First-principles data

* Ag₈BiZn₄ (I4/mmm): r2SCAN meta-GGA real dielectric function ε_1(633 nm) -7.9, imaginary dielectric function ε_2(633 nm) 29
* Pd₄Sb₁₂Sr (Im3̄): r²SCAN+rVV10 C11 130 GPa, C12 54.9 GPa, C44 16.8 GPa
* CP₂Ti₄ (Pbam): r2SCAN meta-GGA bulk resistivity times mean free path along the axis where the product is largest 25.3 ×10⁻¹⁶ Ω m²
* C14H12Cl2N2 (P21/c): r²SCAN+rVV10 Cl 3p orbital occupancy per atom 5.1, band center ε_3p − E_VBM of occupied Cl states -3.29 eV